According to r²SCAN, hexagonal Ho5In3 (P63/mcm, #193) has a plasma frequency of 1.73 eV, a v_F,rms of 1.61 ×10⁵ m/s, an electrical resistivity times electron MFP of 30.9 ×10⁻¹⁶ Ω m², a min. plasma freq. of 1.67 eV, a largest principal plasma frequency of 1.84 eV and a ρλ along the most favorable axis of 27.4 ×10⁻¹⁶ Ω m².
According to r²SCAN, triclinic CuPbAsO4 (P-1, #2) (+0.75% (001) biaxial strain) has a frequency of the lowest Γ-point optical mode (negative values denote imaginary frequencies) of 48.53 cm^-1 and a directionally averaged long-wavelength refractive index of 2.066.
According to r2SCAN+rVV10, Sn0.49In0.34Mg0.17O1.66 glass (remark: a learned potential made the glass) has a vibrational specific heat (harmonic, T = 100 K) of 0.165 J g⁻¹ K⁻¹, a vibrational specific heat (harmonic, T = 150 K) of 0.248 J g⁻¹ K⁻¹, a vibrational specific heat (harmonic, T = 200 K) of 0.313 J g⁻¹ K⁻¹, a vibrational specific heat (harmonic, T = 250 K) of 0.361 J g⁻¹ K⁻¹, a vibrational specific heat (harmonic, T = 300 K) of 0.397 J g⁻¹ K⁻¹ and a vibrational specific heat (harmonic, T = 400 K) of 0.441 J g⁻¹ K⁻¹.
According to EV93, rhombohedral CaLa2SnO6 (R3, #146) has an electron effective mass m* of 1.22 m_0.